Computed values

YMnPd2 in Fm-3m by r2SCAN → cell volume V (Z = 4) 293.6 Å³
Sc6AlGaO in F-43m by LDA → unit cell volume 635.0 Å³, number of atoms in the cell 36, volume per atom 17.64 Å³
Co2CdGe2 in P-3m1 by HISS → unit-cell volume 71.33 Å³, number of atoms in the cell 5, volume per atom 14.27 Å³
Li5SbO5 in C2/m by SevenNet-l3i5 (machine-learned potential) → unit cell volume 222.4 Å³, number of formula units Z 2, volume per atom 10.11 Å³
In6AlP2Sb5 in R3m by PET-MAD-S 1.6 (machine-learned potential) → unit cell volume (hexagonal axes) 1314 Å³, number of formula units Z 3
rock-salt gallium phosphide by PBEsol → conventional cell volume 131.5 Å³, number of atoms in the cell 8
PdCu2Sn2 in P-6m2 by HSE06 → unit cell volume (5 atoms) 90.70 Å³
ScHf4In in Cmmm by r2SCAN → volume of the unit cell 269.5 Å³, number of atoms in the cell 12
SnSi5C3Ge3 in P3m1 by PET-MAD-S 1.6 (machine-learned potential) → volume of the conventional unit cell 185.3 Å³, number of atoms in the cell 12
CoNiSi in P63/mmc by revPBE → volume of the conventional unit cell 65.88 Å³, number of formula units Z 2
AuCuCoSn in P3m1 by LDA → unit-cell volume (4 atoms) 64.50 Å³
CaScCu2Ge2 in P-3m1 by optB86b-vdW → unit cell volume (6 atoms) 108.3 Å³